{"formula": "AlB2-type CrB2", "sg": "P6/mmm", "case": "(10-10) surface, ending in half a plane of Cr over B", "xc": "r2SCAN meta-GGA", "outward relaxation of surface Cr atoms relative to the slab center [Å]": -0.34}
{"formula": "BaAuGaSn2", "sg": "I4mm", "xc": "WC", "calculated energy gap [eV]": 0.00}
{"formula": "C₆H₆NO₈PrS", "sg": "P-1", "case": "at 300 K", "xc": "r²SCAN+rVV10", "κ_lat [W/(m·K)]": 1.9, "κ_lat without phonon-isotope scattering [W/(m·K)]": 1.9, "lattice thermal conductivity at a grain size of 100 nm [W/(m·K)]": 1.5, "lattice thermal diffusivity (D_lat) [mm²/s]": 1.0, "CV [MJ/(m³ K)]": 1.89, "heat-capacity-weighted mean anharmonic linewidth relative to frequency (%)": 4.3}
{"formula": "La3InSn4", "sg": "Fmm2", "xc": "r2SCAN meta-GGA", "elastic tensor component C44 [GPa]": 31.6, "elastic tensor component C55 [GPa]": 31.3, "elastic tensor component C66 [GPa]": 43.4}
{"formula": "Cu₂CdSiSe₄", "sg": "Pmn2₁", "case": "point defect N_Se, site 2a at 0 0.29 0.16", "xc": "r²SCAN with HSE06 band edges", "remark": "further charges may be stable", "number of unpaired electrons per defect of charge 0": 1, "number of unpaired electrons per defect of charge -1": 0.00}
{"formula": "LaYPt", "sg": "P4/nmm", "xc": "r2SCAN meta-GGA", "mean atomic volume [Å³ per atom]": 28.0}
{"formula": "Sr₂Au₃P", "sg": "Fmmm", "xc": "r2SCAN meta-GGA", "remark": "metallic, and in good metals electrons carry most of the heat", "B/G ratio": 2.65, "longitudinal wave speed cL [km s⁻¹]": 3.26, "transverse acoustic velocity [km s⁻¹]": 1.63, "average sound speed v_avg [km s⁻¹]": 1.83, "Debye temperature TD [K]": 188, "minimal lattice thermal conductivity (k_min) [W/(m·K)]": 0.43}
{"formula": "CaSc₂Se₄", "sg": "Fd-3m", "xc": "HSE06 hybrid DFT", "calculated smallest direct band-gap energy Eg,dir [eV]": 2.61, "calculated electronic band gap Eg with SOC included [eV]": 2.47, "calculated minimum direct band gap with spin-orbit coupling [eV]": 2.47}
{"formula": "hexagonal MoS₂(0001)/B₆As(01-12) interface", "xc": "r²SCAN+rVV10", "work of interfacial separation [J m⁻²]": 0.845, "shortest film–substrate distance [Å]": 1.91, "interfacial dipole energy [eV]": 0.595}
{"formula": "Ta₂O₅", "sg": "C2/m", "case": "O vacancy migration, ion charge: -2, path: the easiest", "xc": "r²SCAN on a learned potential's paths", "migration barrier Em [eV]": 1.27}
{"formula": "CaAl2Si2-type BaMg₂As₂", "sg": "P-3m1", "case": "point defect Dy_Ba", "xc": "r²SCAN+rVV10 with HSE06 band edges", "remark": "4f levels left out", "(+1/0) thermodynamic transition level above the valence band edge [eV]": 1.64, "(+1/0) thermodynamic transition level below the conduction band edge [eV]": 0.03}
{"formula": "LaScZn₂", "sg": "P4/mmm", "xc": "r2SCAN meta-GGA", "net magnetic moment μ [μB per atom]": 0.13}
{"formula": "Mo3Si4Ge2", "sg": "C2", "xc": "r2SCAN meta-GGA", "median energy of optical excitations [eV]": 2.845, "energy relative to the composition-weighted average of MoSi₂ and MoGe₂ in their P6222 forms [meV atom⁻¹]": 26.89}
{"formula": "Sc₃ZrRh₄", "sg": "R-3m", "xc": "r2SCAN meta-GGA", "ρλ along the worst axis [×10⁻¹⁶ Ω m²]": 11.2}
{"formula": "Bi₄O₄Se₃", "sg": "Amm2", "xc": "r2SCAN meta-GGA", "mean atomic volume [Å³ per atom]": 19.8}
{"formula": "SrY₂S₄", "sg": "Pnma", "case": "point defect Zr_Y, site 4c at 0.08 0.25 0.9, in the growth that favours it most", "xc": "r²SCAN with HSE06 band edges", "remark": "further charges may be stable", "defect formation energy at mid-gap [eV]": -0.59}